Calculated properties

Within DFT (r2SCAN), Cu2Au4Zn (I4/mmm) is found to have an E_above_hull of 38 meV per atom, a cohesive energy (E_coh) of 3.35 eV per atom, a DOS at E_F of 0.23 per eV per atom, an unenhanced Sommerfeld coefficient γ of 3.85 mJ/(mol K²), a density ρ of 14.25 g/cm³ and a SOC-corrected formation energy of -0.078 eV per atom.
Within DFT (r2SCAN), PbZrS3 (Pnma) is found to have a constant-volume heat capacity at 50 K of 38.0 J/(mol K), a constant-volume heat capacity at 100 K of 73.5 J/(mol K), a constant-volume heat capacity at 200 K of 106.0 J/(mol K), a constant-volume heat capacity at 298 K of 115.5 J/(mol K), a constant-volume heat capacity at 600 K of 122.5 J/(mol K) and a constant-volume heat capacity at 1000 K of 124.0 J/(mol K).
MgBeSi2P4 (I-4) was studied in DFT-PBEsol, where its α_V/3 (300 K) equals 3.347 ppm/°C, its Grüneisen parameter at room temperature equals 0.484, its heat capacity at room temperature under constant pressure equals 160.16 J/(mol K) and its standard entropy at 298.15 K equals 158.16 J/(mol K).
Within PBEsol+DMFT, PdNi2 (C2/m) is found to have a Sommerfeld coefficient γ of 69.18 mJ/(mol K²).
Within DFT (r2SCAN), LaPtCuSn2 (I-4m2) is found to have an E_above_hull of 91 meV per atom, a cohesive energy (E_coh) of 4.68 eV per atom, a DOS at E_F of 0.38 per eV per atom, an unenhanced Sommerfeld coefficient γ of 4.45 mJ/(mol K²), a density ρ of 9.35 g/cm³ and a SOC-corrected formation energy of -0.665 eV per atom.
Cs3AgPb2Br9 (P-3m1) was studied in r2SCAN+rVV10, where its E_above_hull equals 27 meV per atom, its cohesive energy (E_coh) equals 3.00 eV per atom, its DOS at E_F equals 0.32 per eV per atom, its unenhanced Sommerfeld coefficient γ equals 11.4 mJ/(mol K²), its density ρ equals 4.96 g/cm³ and its SOC-corrected formation energy equals -1.301 eV per atom.
Within DFT (r2SCAN), Sc2TiRu3 (P4/mmm) is found to have an E_above_hull of 4 meV per atom, a cohesive energy (E_coh) of 5.94 eV per atom, a DOS at E_F of 0.58 per eV per atom, an unenhanced Sommerfeld coefficient γ of 8.28 mJ/(mol K²) and a density ρ of 7.82 g/cm³.
Within DFT (r2SCAN), CaMgGa3 (Cmcm) is found to have an E_above_hull of 28 meV per atom, a cohesive energy (E_coh) of 2.87 eV per atom, a DOS at E_F of 0.38 per eV per atom, an unenhanced Sommerfeld coefficient γ of 4.45 mJ/(mol K²) and a density ρ of 4.20 g/cm³.
Within r2SCAN+U, nickel aluminate (NiAl2O4) (P4_122) is found to have a constant-volume heat capacity at 50 K of 4.9 J/(mol K), a constant-volume heat capacity at 100 K of 27.3 J/(mol K), a constant-volume heat capacity at 200 K of 81.9 J/(mol K), a constant-volume heat capacity at 298 K of 117.6 J/(mol K), a constant-volume heat capacity at 600 K of 156.1 J/(mol K) and a constant-volume heat capacity at 1000 K of 167.3 J/(mol K). Measurements on NiAl2O4 (Fd-3m) find a heat capacity of 131.57 J/(mol K) (298 K).
Within DFT (r2SCAN), Zn4Ga7Al (P-3m1) is found to have an E_above_hull of 94 meV per atom, a cohesive energy (E_coh) of 2.35 eV per atom, a DOS at E_F of 0.31 per eV per atom, an unenhanced Sommerfeld coefficient γ of 8.8 mJ/(mol K²) and a density ρ of 6.41 g/cm³.
Within DFT (r2SCAN), HfRh5Zn4 (P4/mmm) is found to have an E_above_hull of 63 meV per atom, a cohesive energy (E_coh) of 4.54 eV per atom, a DOS at E_F of 0.37 per eV per atom, an unenhanced Sommerfeld coefficient γ of 8.6 mJ/(mol K²), a density ρ of 11.24 g/cm³ and a SOC-corrected formation energy of -0.594 eV per atom.
Sc4MnRu5 (P4/mmm) was studied in DFT (r2SCAN), where its E_above_hull equals 22 meV per atom, its cohesive energy (E_coh) equals 5.53 eV per atom, its DOS at E_F equals 0.60 per eV per atom, its unenhanced Sommerfeld coefficient γ equals 14.1 mJ/(mol K²) and its density ρ equals 7.83 g/cm³.
Within r2SCAN+U, ZnCoSnO4 (Imma) is found to have a vibrational contribution to the entropy at 50 K of 7.0 J/(mol K), a vibrational contribution to the entropy at 100 K of 30.8 J/(mol K), a vibrational contribution to the entropy at 200 K of 85.4 J/(mol K), a vibrational contribution to the entropy at 298 K of 134.4 J/(mol K), a vibrational contribution to the entropy at 600 K of 240.8 J/(mol K) and a vibrational contribution to the entropy at 1000 K of 326.2 J/(mol K).
Within DFT (r2SCAN), Sc4Pd2PtAg (R-3m) is found to have an E_above_hull of 14 meV per atom, a cohesive energy (E_coh) of 4.97 eV per atom, a DOS at E_F of 0.57 per eV per atom, an unenhanced Sommerfeld coefficient γ of 10.80 mJ/(mol K²), a density ρ of 7.89 g/cm³ and a SOC-corrected formation energy of -0.856 eV per atom.
Within DFT-PBEsol, SiSn (Pnnm) is found to have a lowest Γ-point phonon frequency excluding acoustic modes (imaginary reported as negative) of 44.93 cm^-1, an α_V/3 (300 K) of 4.080 ppm/°C, a Grüneisen parameter at room temperature of 0.546, a heat capacity at room temperature under constant pressure of 44.72 J/(mol K) and a standard entropy at 298.15 K of 63.02 J/(mol K).
Within DFT (r2SCAN), Mn3Co4Ga (I4/mmm) is found to have a constant-volume heat capacity at 50 K of 21.6 J/(mol K), a constant-volume heat capacity at 100 K of 92.0 J/(mol K), a constant-volume heat capacity at 200 K of 160.0 J/(mol K), a constant-volume heat capacity at 298 K of 180.0 J/(mol K), a constant-volume heat capacity at 600 K of 194.4 J/(mol K) and a constant-volume heat capacity at 1000 K of 197.6 J/(mol K).
Within DFT-PBEsol, RuCu (P4/mmm) is found to have a lowest Γ-point phonon frequency excluding acoustic modes (imaginary reported as negative) of 166.8 cm^-1, an α_V/3 (300 K) of 10.78 ppm/°C, a Grüneisen parameter at room temperature of 2.391, a heat capacity at room temperature under constant pressure of 50.04 J/(mol K) and a standard entropy at 298.15 K of 66.16 J/(mol K).
Within r2SCAN+rVV10, Tl3CrU3S8 (R-3m) is found to have an E_above_hull of 78 meV per atom, a cohesive energy (E_coh) of 4.82 eV per atom, a DOS at E_F of 0.33 per eV per atom, an unenhanced Sommerfeld coefficient γ of 11.6 mJ/(mol K²), a density ρ of 6.75 g/cm³ and a SOC-corrected formation energy of -1.223 eV per atom.
NbCrPd14 (P4/mmm) was studied in DFT (r2SCAN), where its E_above_hull equals 25 meV per atom, its cohesive energy (E_coh) equals 4.39 eV per atom, its DOS at E_F equals 1.05 per eV per atom, its unenhanced Sommerfeld coefficient γ equals 39.7 mJ/(mol K²) and its density ρ equals 11.33 g/cm³.
Within r2SCAN+rVV10, La6GeAs3Cl2 (C2/m) is found to have an E_above_hull of 0.0 meV per atom, a cohesive energy (E_coh) of 5.28 eV per atom, a DOS at E_F of 0.43 per eV per atom, an unenhanced Sommerfeld coefficient γ of 12.1 mJ/(mol K²) and a density ρ of 5.84 g/cm³.
Hf4FeCu3 (P4/mmm) was studied in PBEsol+DMFT, where its Sommerfeld coefficient γ equals 31.864 mJ/(mol K²).
Within DFT (r2SCAN), SrMg2Au (Cmcm) is found to have a constant-volume heat capacity at 50 K of 40.8 J/(mol K), a constant-volume heat capacity at 100 K of 72.0 J/(mol K), a constant-volume heat capacity at 200 K of 90.8 J/(mol K), a constant-volume heat capacity at 298 K of 95.6 J/(mol K), a constant-volume heat capacity at 600 K of 98.8 J/(mol K) and a constant-volume heat capacity at 1000 K of 99.2 J/(mol K).
Fe6ZnP4 (Amm2) was studied in DFT (r2SCAN), where its E_above_hull equals 90 meV per atom, its cohesive energy (E_coh) equals 4.16 eV per atom, its DOS at E_F equals 0.45 per eV per atom, its unenhanced Sommerfeld coefficient γ equals 11.7 mJ/(mol K²) and its density ρ equals 6.71 g/cm³.
CoAsTe (Pmn2_1) (fixed IrAsTe cell) was studied in PBEsol+DMFT, where its Sommerfeld coefficient γ equals 2.064 mJ/(mol K²).